We ran HSE06, as a correction to r2SCAN+rVV10 on a (001)-oriented Al2As2CsGaTe2 surface [P4_2/mmc, no. 131] and found that its surface IP (HSE06) is 1.46 eV and its surface hybrid-functional (HSE06) electron affinity at the most stable facet is -0.18 eV. When a (001)-oriented inverse spinel Ga2NiO4 surface [Imma, no. 74] is calculated with HSE06, as a correction to r2SCAN+U+rVV10 (remark: about 2.3 eV less on a face of like energy), the surface IP (HSE06) is 9.08 eV and the surface hybrid-functional (HSE06) electron affinity at the most stable facet is 5.92 eV.